DFT results

At the DFT (r2SCAN) level, V4CrSi3 [I4/mcm] shows an energy above hull (E_hull) of 0.0 meV per atom, a crystal binding energy relative to isolated atoms of 5.08 eV atom⁻¹, a DOS(E_F) of 0.63 per eV per atom, an unrenormalized Sommerfeld coefficient γ_0 of 11.84 mJ/(mol K²) and a density ρ of 5.57 g/cm3. According to DFT (r2SCAN), SmPt2Ge2 [P4/nmm] (remark: 4f levels left out) has an energy above hull (E_hull) of 13 meV per atom, a DOS(E_F) of 0.49 per eV per atom, an unrenormalized Sommerfeld coefficient γ_0 of 5.75 mJ/(mol K²), a density ρ of 12.17 g/cm3 and a formation energy per atom including spin-orbit coupling of -0.958 eV atom⁻¹. According to DFT (r2SCAN), Y8MnIn3 [P63mc] has an energy above hull (E_hull) of 1 meV per atom, a crystal binding energy relative to isolated atoms of 4.00 eV atom⁻¹, a DOS(E_F) of 0.48 per eV per atom, an unrenormalized Sommerfeld coefficient γ_0 of 13.7 mJ/(mol K²) and a density ρ of 5.45 g/cm3. According to DFT (r2SCAN), HfNbSi [I4/mmm] has an energy above hull (E_hull) of 30 meV per atom, a crystal binding energy relative to isolated atoms of 6.56 eV atom⁻¹, a DOS(E_F) of 0.45 per eV per atom, an unrenormalized Sommerfeld coefficient γ_0 of 3.21 mJ/(mol K²), a density ρ of 9.36 g/cm3 and a formation energy per atom including spin-orbit coupling of -0.741 eV atom⁻¹. At the DFT (r2SCAN) level, Tm3Mg2Al2 [Cmmm] shows an energy above hull (E_hull) of 34 meV per atom, a DOS(E_F) of 0.68 per eV per atom, an unrenormalized Sommerfeld coefficient γ_0 of 11.27 mJ/(mol K²) and a density ρ of 6.06 g/cm3. According to r²SCAN+rVV10, CoTiTe4 [P2/m] has an energy above hull (E_hull) of 95 meV per atom, a crystal binding energy relative to isolated atoms of 3.74 eV atom⁻¹, a DOS(E_F) of 0.42 per eV per atom, an unrenormalized Sommerfeld coefficient γ_0 of 6.00 mJ/(mol K²), a density ρ of 6.73 g/cm3 and a formation energy per atom including spin-orbit coupling of -0.418 eV atom⁻¹. According to DFT (r2SCAN), Sr3Ag7Al2 [R-3m] has an energy above hull (E_hull) of 74 meV per atom, a crystal binding energy relative to isolated atoms of 2.93 eV atom⁻¹, a DOS(E_F) of 0.47 per eV per atom, an unrenormalized Sommerfeld coefficient γ_0 of 13.3 mJ/(mol K²) and a density ρ of 6.66 g/cm3. According to r²SCAN+rVV10, Sr5IrSnN2 [P4/mmm] has an energy above hull (E_hull) of 15 meV per atom, a crystal binding energy relative to isolated atoms of 4.12 eV atom⁻¹, a DOS(E_F) of 0.15 per eV per atom, an unrenormalized Sommerfeld coefficient γ_0 of 3.24 mJ/(mol K²), a density ρ of 5.20 g/cm3 and a formation energy per atom including spin-orbit coupling of -0.744 eV atom⁻¹. At the DFT (r2SCAN) level, Ca3AgAl3Sn2 [P-62m] shows an energy above hull (E_hull) of 12 meV per atom, a crystal binding energy relative to isolated atoms of 3.42 eV atom⁻¹, a DOS(E_F) of 0.22 per eV per atom, an unrenormalized Sommerfeld coefficient γ_0 of 4.77 mJ/(mol K²), a density ρ of 4.31 g/cm3 and a formation energy per atom including spin-orbit coupling of -0.491 eV atom⁻¹. According to DFT (r2SCAN), Co2Ni3Pt4 [C2/m] has an energy above hull (E_hull) of 47 meV per atom, a crystal binding energy relative to isolated atoms of 5.21 eV atom⁻¹, a DOS(E_F) of 0.76 per eV per atom, an unrenormalized Sommerfeld coefficient γ_0 of 16.11 mJ/(mol K²), a density ρ of 15.18 g/cm3 and a formation energy per atom including spin-orbit coupling of -0.077 eV atom⁻¹. According to DFT (r2SCAN), La2NiRh [P21/m] has an energy above hull (E_hull) of 8 meV per atom, a crystal binding energy relative to isolated atoms of 5.02 eV atom⁻¹, a DOS(E_F) of 0.60 per eV per atom, an unrenormalized Sommerfeld coefficient γ_0 of 5.64 mJ/(mol K²) and a density ρ of 7.86 g/cm3. At the DFT (r2SCAN) level, Ce2PuN2Se2 [C2/m] shows an energy above hull (E_hull) of 0.0 meV per atom, a crystal binding energy relative to isolated atoms of 5.64 eV atom⁻¹, a DOS(E_F) of 0.40 per eV per atom, an unrenormalized Sommerfeld coefficient γ_0 of 6.65 mJ/(mol K²) and a density ρ of 7.76 g/cm3. At the DFT (r2SCAN) level, Zr2PdGe2 [C2/m] shows an energy above hull (E_hull) of 59 meV per atom, a crystal binding energy relative to isolated atoms of 5.51 eV atom⁻¹, a DOS(E_F) of 0.48 per eV per atom, an unrenormalized Sommerfeld coefficient γ_0 of 5.70 mJ/(mol K²) and a density ρ of 8.02 g/cm3. At the r²SCAN+U level, Cu2RhO2(SeO4) [C2/c] shows an energy above hull (E_hull) of 151 meV per atom, a DOS(E_F) of 0.41 per eV per atom, an unrenormalized Sommerfeld coefficient γ_0 of 9.6 mJ/(mol K²) and a density ρ of 6.05 g/cm3. At the DFT (r2SCAN) level, HoPdAs [Pnma] shows an energy above hull (E_hull) of 0.0 meV per atom, a DOS(E_F) of 0.014 per eV per atom, an unrenormalized Sommerfeld coefficient γ_0 of 0.09 mJ/(mol K²) and a density ρ of 10.15 g/cm3. At the DFT (r2SCAN) level, Dy4FeGa12 [Im-3m] shows an energy above hull (E_hull) of 5 meV per atom, a DOS(E_F) of 0.25 per eV per atom, an unrenormalized Sommerfeld coefficient γ_0 of 10.0 mJ/(mol K²), a density ρ of 8.27 g/cm3 and a net magnetisation without the 4f contribution of 1.89 μB per formula unit. At the DFT (r2SCAN) level, La3Rh2PtIn3 [P-62m] shows an energy above hull (E_hull) of 26 meV per atom, a crystal binding energy relative to isolated atoms of 4.85 eV atom⁻¹, a DOS(E_F) of 0.55 per eV per atom, an unrenormalized Sommerfeld coefficient γ_0 of 11.79 mJ/(mol K²), a density ρ of 9.13 g/cm3 and a formation energy per atom including spin-orbit coupling of -0.894 eV atom⁻¹. According to DFT (r2SCAN), ZrTi2Ni2 [P4/mbm] has an energy above hull (E_hull) of 90 meV per atom, a crystal binding energy relative to isolated atoms of 5.13 eV atom⁻¹, a DOS(E_F) of 0.91 per eV per atom, an unrenormalized Sommerfeld coefficient γ_0 of 10.75 mJ/(mol K²) and a density ρ of 6.59 g/cm3. At the DFT (r2SCAN) level, Cu5Zn7 [C2/m] shows an energy above hull (E_hull) of 48 meV per atom, a crystal binding energy relative to isolated atoms of 2.55 eV atom⁻¹, a DOS(E_F) of 0.25 per eV per atom, an unrenormalized Sommerfeld coefficient γ_0 of 7.2 mJ/(mol K²) and a density ρ of 8.44 g/cm3. At the DFT (r2SCAN) level, TiPd6Au2 [C2/m] shows an energy above hull (E_hull) of 23 meV per atom, a crystal binding energy relative to isolated atoms of 4.36 eV atom⁻¹, a DOS(E_F) of 0.41 per eV per atom, an unrenormalized Sommerfeld coefficient γ_0 of 8.82 mJ/(mol K²), a density ρ of 12.93 g/cm3 and a formation energy per atom including spin-orbit coupling of -0.355 eV atom⁻¹. According to DFT (r2SCAN), Nb2Fe3Si [P63/mmc] has an energy above hull (E_hull) of 0.0 meV per atom, a crystal binding energy relative to isolated atoms of 5.60 eV atom⁻¹, a DOS(E_F) of 0.94 per eV per atom, an unrenormalized Sommerfeld coefficient γ_0 of 13.26 mJ/(mol K²) and a density ρ of 7.89 g/cm3. According to r²SCAN+rVV10, Ag2GeSbTe4 [P2/m] has an energy above hull (E_hull) of 18 meV per atom, a crystal binding energy relative to isolated atoms of 2.98 eV atom⁻¹, a DOS(E_F) of 0.27 per eV per atom, an unrenormalized Sommerfeld coefficient γ_0 of 5.04 mJ/(mol K²), a density ρ of 7.26 g/cm3 and a formation energy per atom including spin-orbit coupling of -0.072 eV atom⁻¹. According to DFT (r2SCAN), Na3PaNp2S6 [C2/m] has an energy above hull (E_hull) of 22 meV per atom, a crystal binding energy relative to isolated atoms of 4.85 eV atom⁻¹, a DOS(E_F) of 0.41 per eV per atom, an unrenormalized Sommerfeld coefficient γ_0 of 11.6 mJ/(mol K²), a density ρ of 5.64 g/cm3 and a formation energy per atom including spin-orbit coupling of -1.813 eV atom⁻¹. According to DFT (r2SCAN), La3Au2Ga9 [Immm] has an energy above hull (E_hull) of 82 meV per atom, a crystal binding energy relative to isolated atoms of 3.79 eV atom⁻¹, a DOS(E_F) of 0.37 per eV per atom, an unrenormalized Sommerfeld coefficient γ_0 of 12.2 mJ/(mol K²), a density ρ of 8.32 g/cm3 and a formation energy per atom including spin-orbit coupling of -0.640 eV atom⁻¹.